Computed values

BaPdAl$_{4}$ (Pmma) by r²SCAN => 5p-projected electron count per Ba site in the occupied bands 5.9, centroid of the occupied Ba 5p PDOS (E$_{F}$ = 0) -13.88 eV, 4d-projected electron count per Pd site in the occupied bands 9.3, centroid of the occupied Pd 4d PDOS (E$_{F}$ = 0) -4.72 eV, 3p-projected electron count per Al site in the occupied bands 2.3, centroid of the occupied Al 3p PDOS (E$_{F}$ = 0) -3.36 eV
Ba$_{2}$LaSbO$_{6}$ (C2/m) by r²SCAN => 5p-projected electron count per Ba site in the occupied bands 5.9, Ba 5p-band center vs. VBM (occupied states) -10.72 eV, 5d-projected electron count per La site in the occupied bands 1.4, La 5d-band center vs. VBM (occupied states) -2.20 eV, 4f-projected electron count per La site in the occupied bands 0.3, La 4f-band center vs. VBM (occupied states) -1.17 eV
Sr2Bi2O5 (Pnma) by r²SCAN => 6s-projected electron count per Bi site in the occupied bands 1.5, Bi 6s-band center vs. VBM (occupied states) -8.21 eV, 6p-projected electron count per Bi site in the occupied bands 1.6, Bi 6p-band center vs. VBM (occupied states) -2.95 eV, 2p-projected electron count per O site in the occupied bands 5.1, O 2p-band center vs. VBM (occupied states) -1.73 eV
La$_{2}$Pd$_{6}$GeB (R$\bar{3}$m) by r²SCAN => 4s-projected electron count per Ge site in the occupied bands 1.4, centroid of the occupied Ge 4s PDOS (E$_{F}$ = 0) -9.20 eV, 4p-projected electron count per Ge site in the occupied bands 3.0, centroid of the occupied Ge 4p PDOS (E$_{F}$ = 0) -3.02 eV, 2p-projected electron count per B site in the occupied bands 2.5, centroid of the occupied B 2p PDOS (E$_{F}$ = 0) -4.45 eV
YRh2B2C (I4/mmm) by r²SCAN => 2p-projected electron count per C site in the occupied bands 3.4, centroid of the occupied C 2p PDOS (E$_{F}$ = 0) -4.30 eV
Zr$_{7}$Bi$_{4}$ (C2/m) by r²SCAN => 4d-projected electron count per Zr site in the occupied bands 3.2, centroid of the occupied Zr 4d PDOS (E$_{F}$ = 0) -1.57 eV, 6s-projected electron count per Bi site in the occupied bands 1.6, centroid of the occupied Bi 6s PDOS (E$_{F}$ = 0) -11.63 eV, 6p-projected electron count per Bi site in the occupied bands 3.6, centroid of the occupied Bi 6p PDOS (E$_{F}$ = 0) -3.37 eV
CaGa (Cmcm) by r²SCAN => 4s-projected electron count per Ga site in the occupied bands 1.4, centroid of the occupied Ga 4s PDOS (E$_{F}$ = 0) -5.97 eV, 4p-projected electron count per Ga site in the occupied bands 2.9, centroid of the occupied Ga 4p PDOS (E$_{F}$ = 0) -1.68 eV
NaSr$_{3}$SbO$_{6}$ (R$\bar{3}$c) by r²SCAN => 5s-projected electron count per Sb site in the occupied bands 0.7, Sb 5s-band center vs. VBM (occupied states) -6.97 eV, 5p-projected electron count per Sb site in the occupied bands 1.1, Sb 5p-band center vs. VBM (occupied states) -3.70 eV, 2p-projected electron count per O site in the occupied bands 5.2, O 2p-band center vs. VBM (occupied states) -1.45 eV
Ti$_{2}$NbC (R$\bar{3}$m) by r²SCAN => 3d-projected electron count per Ti site in the occupied bands 2.8, centroid of the occupied Ti 3d PDOS (E$_{F}$ = 0) -2.12 eV, 4d-projected electron count per Nb site in the occupied bands 4.3, centroid of the occupied Nb 4d PDOS (E$_{F}$ = 0) -1.42 eV, 2p-projected electron count per C site in the occupied bands 3.4, centroid of the occupied C 2p PDOS (E$_{F}$ = 0) -3.41 eV
Mg$_{2}$PaNpO$_{8}$ (Cmmm) by r²SCAN => 5f-projected electron count per Np site in the occupied bands 3.5, Np 5f-band center vs. VBM (occupied states) -2.69 eV, 2p-projected electron count per O site in the occupied bands 4.7, O 2p-band center vs. VBM (occupied states) -2.69 eV
WAlGe (P3212) by r²SCAN => 4p-projected electron count per Ge site in the occupied bands 2.8, centroid of the occupied Ge 4p PDOS (E$_{F}$ = 0) -4.30 eV
Ti$_{5}$Nb$_{2}$Mo$_{2}$ (C2/m) by r²SCAN => 3d-projected electron count per Ti site in the occupied bands 2.8, centroid of the occupied Ti 3d PDOS (E$_{F}$ = 0) -1.29 eV, 4d-projected electron count per Nb site in the occupied bands 4.5, centroid of the occupied Nb 4d PDOS (E$_{F}$ = 0) -1.76 eV, 4d-projected electron count per Mo site in the occupied bands 5.6, centroid of the occupied Mo 4d PDOS (E$_{F}$ = 0) -1.75 eV
SrAgBi (Pnma) by r2SCAN+rVV10 => 4d-projected electron count per Ag site in the occupied bands 9.9, centroid of the occupied Ag 4d PDOS (E$_{F}$ = 0) -5.32 eV, 6s-projected electron count per Bi site in the occupied bands 1.8, centroid of the occupied Bi 6s PDOS (E$_{F}$ = 0) -11.36 eV, 6p-projected electron count per Bi site in the occupied bands 4.6, centroid of the occupied Bi 6p PDOS (E$_{F}$ = 0) -2.62 eV
Zr$_{2}$Pd$_{3}$In (P$\bar{3}$m1) by r²SCAN => 5p-projected electron count per In site in the occupied bands 2.5, centroid of the occupied In 5p PDOS (E$_{F}$ = 0) -2.86 eV
orthorhombic Ba$_{2}$LaCu$_{3}$O$_{7}$ by r²SCAN => 3d-projected electron count per Cu site in the occupied bands 9.2, centroid of the occupied Cu 3d PDOS (E$_{F}$ = 0) -2.71 eV, 2p-projected electron count per O site in the occupied bands 5.1, centroid of the occupied O 2p PDOS (E$_{F}$ = 0) -2.48 eV
Rb$_{2}$SeOF$_{4}$ (Cmcm) by r²SCAN => 2p-projected electron count per F site in the occupied bands 5.6, F 2p-band center vs. VBM (occupied states) -2.34 eV